Computed values

crystal, space group, system, measured, method, result
Ag2Sc3AsTe4, R-3m, -, -, "r2SCAN+rVV10, quasi-harmonic to first order, at constant pressure, with the electrons' part, if any", r2SCAN isobaric heat capacity at 300 K 249 J/(mol K)
Ga2AsSb, P3m1, -, -, DFT (PBEsol), minimum optical phonon frequency ω_min at the Γ point (imaginary modes negative) 40.64 cm⁻¹; average linear thermal expansion coefficient at 300 K 6.153 ppm/K; linear thermal expansion coefficient perpendicular to the c axis at 300 K 6.236 ppm/K; αc at 300 K 5.985 ppm/K; average Grüneisen parameter at 300 K 0.703; constant-pressure heat capacity (Cp) at 300 K 94.68 J/(mol K)
BeGaAlSe₄, "I4̄, No. 82", -, -, r2SCAN meta-GGA, entropy of lattice vibrations at 50 K 22.4 J/(mol K); entropy of lattice vibrations at 100 K 69.3 J/(mol K); entropy of lattice vibrations at 200 K 149.8 J/(mol K); entropy of lattice vibrations at 298 K 207.9 J/(mol K); entropy of lattice vibrations at 600 K 322.0 J/(mol K); entropy of lattice vibrations at 1000 K 409.5 J/(mol K)
Sc₅InN₆, "Pmmm, No. 47", -, -, PET-OMAD-S (machine-learned potential), minimum optical phonon frequency ω_min at the Γ point (imaginary modes negative) 116.1 cm⁻¹; average linear thermal expansion coefficient at 300 K 8.316 ppm/K; average Grüneisen parameter at 300 K 1.732; constant-pressure heat capacity (Cp) at 300 K 235.3 J/(mol K); entropy at 298.15 K 207.1 J/(mol K)
Ti₂Cr₂CN₃(112̄0) surface, "R3̄m, No. 166", thickness t = 7.4 Å, -, PBEsol+DMFT, electronic specific-heat coefficient γ 16.016 mJ/(mol K²)
Hf₃NiAl₂C, "Fd3̄m, No. 227", -, -, r2SCAN meta-GGA, ΔE_hull 0.0 meV/atom; cohesive energy Ec 6.27 eV/atom; total density of states (TDOS) at EF 0.50 per eV per atom; bare Sommerfeld coefficient 8.19 mJ/(mol K²); density 10.23 g/cc; formation energy with SOC -0.770 eV/atom
ordered Sr₀.₂₅Ca₀.₇₅RuP, "I4mm, No. 107", -, -, PBEsol+DMFT, electronic specific-heat coefficient γ 4.191 mJ/(mol K²)
Hf₃NiGa₂Al₃, "P6̄2m, No. 189", -, -, r2SCAN meta-GGA, ΔE_hull 8 meV/atom; cohesive energy Ec 5.07 eV/atom; total density of states (TDOS) at EF 0.62 per eV per atom; bare Sommerfeld coefficient 13.23 mJ/(mol K²); density 9.12 g/cc; formation energy with SOC -0.606 eV/atom
double perovskite BaNdMn₂O₆, -, -, -, r2SCAN+U, ΔE_hull 12 meV/atom; total density of states (TDOS) at EF 0.09 per eV per atom; bare Sommerfeld coefficient 2.2 mJ/(mol K²); density 6.86 g/cc; total moment (4f moments not included) 7 μB per formula unit
CaRh₆Ge₄, "P6̄m2, No. 187", -, -, r2SCAN meta-GGA, ΔE_hull 0.0 meV/atom; cohesive energy Ec 5.27 eV/atom; total density of states (TDOS) at EF 0.39 per eV per atom; bare Sommerfeld coefficient 10.0 mJ/(mol K²); density 9.29 g/cc
BaNiPdZn, "R3m, No. 160", -, -, r2SCAN meta-GGA, ΔE_hull 71 meV/atom; cohesive energy Ec 3.42 eV/atom; total density of states (TDOS) at EF 0.52 per eV per atom; bare Sommerfeld coefficient 4.88 mJ/(mol K²); density 6.85 g/cc
AgNi5, Cmmm, -, -, PBEsol+DMFT, electronic specific-heat coefficient γ 127.02 mJ/(mol K²)
Mg₂InSn₂, "P4/mbm, No. 127", -, -, r2SCAN meta-GGA, ΔE_hull 88 meV/atom; cohesive energy Ec 2.54 eV/atom; total density of states (TDOS) at EF 0.28 per eV per atom; bare Sommerfeld coefficient 3.30 mJ/(mol K²); density 5.36 g/cc; formation energy with SOC -0.068 eV/atom
B2 NiAl, Pm-3m, -, heat capacity = 10.984 cal/(mol K) (298 K), "PBEsol, quasi-harmonic to first order, at constant pressure, with the electrons' part, if any", Cp at 300 K (PBEsol) 46.0 J/(mol K)
Hf2PdSi2, C2/m, -, -, PBEsol+DMFT, electronic specific-heat coefficient γ 4.900 mJ/(mol K²)
Sc₅ZnIn₃, "P6₃/mcm, No. 193", -, -, r2SCAN meta-GGA, ΔE_hull 9 meV/atom; cohesive energy Ec 3.69 eV/atom; total density of states (TDOS) at EF 0.78 per eV per atom; bare Sommerfeld coefficient 16.47 mJ/(mol K²); density 5.26 g/cc
TiNiGe, "Pnma, No. 62", -0.75% isotropic strain within the (001) plane, -, PBEsol+DMFT, electronic specific-heat coefficient γ 0.912 mJ/(mol K²)
V₁₂Au₃Al, "Pmmm, No. 47", -, -, r2SCAN meta-GGA, ΔE_hull 15 meV/atom; cohesive energy Ec 4.52 eV/atom; total density of states (TDOS) at EF 1.00 per eV per atom; bare Sommerfeld coefficient 37.6 mJ/(mol K²); density 8.86 g/cc; formation energy with SOC -0.174 eV/atom
MgAuZn₄, "F4̄3m, No. 216", -, -, r2SCAN meta-GGA, ΔE_hull 49 meV/atom; cohesive energy Ec 2.00 eV/atom; total density of states (TDOS) at EF 0.37 per eV per atom; bare Sommerfeld coefficient 5.22 mJ/(mol K²); density 8.79 g/cc; formation energy with SOC -0.165 eV/atom
NaAuIn₂, "Cmcm, No. 63", -, -, "r2SCAN, harmonic, at constant volume", harmonic phonon specific heat Cph at 298 K using the r2SCAN functional 97.2 J/(mol K)
Pd2Ga2Al, P-3m1, -, -, r2SCAN meta-GGA, CV at 50 K 38.0 J/(mol K); CV at 100 K 81.5 J/(mol K); CV at 200 K 110.0 J/(mol K); CV at 298 K 117.5 J/(mol K); CV at 600 K 123.0 J/(mol K); CV at 1000 K 124.0 J/(mol K)
Y₃NiAg₂In₃, "P6̄2m, No. 189", -, -, r2SCAN meta-GGA, ΔE_hull 0.0 meV/atom; cohesive energy Ec 3.86 eV/atom; total density of states (TDOS) at EF 0.59 per eV per atom; bare Sommerfeld coefficient 12.42 mJ/(mol K²); density 7.41 g/cc
AgZn, -, -, -, r2SCAN meta-GGA, volumetric change from elements to compound -2.30 %; enthalpy of formation -5.98 kJ/mol; energy above competing phases -0.40 kJ/mol; Young's modulus 63.0 GPa; B0 108 GPa; shear modulus of elasticity 22 GPa
SrCa7Mn7TiO22, Cm, -, -, r2SCAN+U, ΔE_hull 89 meV/atom; total density of states (TDOS) at EF 0.05 per eV per atom; bare Sommerfeld coefficient 4.9 mJ/(mol K²); density 4.41 g/cc